Computed values

formula	space group	case	expt.	functional	remark	result
AgSnGaF6	P3	+0.75% biaxial strain in the (0001) plane	-	rev-vdW-DF2	-	cell volume per atom 14 Å³ per atom
I4mm Pb2ZrTiO6(110) [perovskite (100)]/R3m InGaZnO4(11-20) interface	-	-	-	r2SCAN+rVV10 with HSE06 band edges	-	ΔE_v (film relative to the substrate) 0.79 eV
MgTm2Se4 spinel	-	-	-	r2SCAN+rVV10	-	conduction-band effective mass 0.40 mₑ
Na2H2P2O6·6H2O	C2/c	-	Na2H2P2O6(H2O)6 (phase not stated): refractive index = 1.4822 (single crystal, at 671 nm, least principal value)	r2SCAN+rVV10 shifted to the HSE06 gap	-	refractive index n (λ → ∞) 1.52; ε_inf 2.31; 589 nm refractive index 1.53; long-wavelength refractive-index anisotropy 0.016; birefringence at 589 nm 0.016; Abbe value 69
CaB2S4	Cccm	valence-band holes	-	r2SCAN+SOC	-	thermoelectric power at 300 K and a carrier density of 1e+18 cm⁻³ 563 μV K⁻¹; thermoelectric power at 300 K and a carrier density of 1e+19 cm⁻³ 367 μV K⁻¹; thermoelectric power at 300 K and a carrier density of 1e+20 cm⁻³ 185 μV K⁻¹; thermoelectric power at 300 K and a carrier density of 1e+21 cm⁻³ 53 μV K⁻¹
HfO2	Pca21	Hf vacancy	-	r2SCAN with HSE06 band edges	-	ε(1+/0) − E_v 1.22 eV; E_c − ε(1+/0) 4.87 eV; ε(0/1-) − E_v 1.33 eV; E_c − ε(0/1-) 4.75 eV; ε(3-/4-) − E_v 1.98 eV; E_c − ε(3-/4-) 4.10 eV
LaGa3B4O12	R32	valence-band holes	-	r2SCAN+SOC	The holes are so heavy that they may hop rather than move in bands, which the calculation assumes	(S²σ/τ)_max at T = 300 K 14 ×10¹⁰ W/(m K² s); (S²σ/τ)_max at T = 600 K 15 ×10¹⁰ W/(m K² s); (S²σ/τ)_max at T = 900 K 13 ×10¹⁰ W/(m K² s)
PaTeI2	Cm	-	-	r2SCAN+rVV10	-	magnetization M 0.2 μ_B/atom
Na3InP2O8	C2/m	(100) surface, half a plane of O termination above Na, from the bulk band edges	-	r²SCAN	-	surface ionization energy 7.3 eV
AgPdP2O7	C2	-	-	r²SCAN	-	elastic constant C46 22.8 GPa
Ba3GaN3HF	Pnma	-	-	Meep, on r2SCAN with the gap of HSE06	-	wire-grid PER at 193 nm 24.6 dB; TM transmittance of the wire-grid polarizer at 193 nm 29 %
ZnRh3Ni4	I4/mmm	-	-	r²SCAN	-	magnitude of e²qQ/h at the Zn site 9.14 MHz; highest ν_NQR(Zn) 2.74 MHz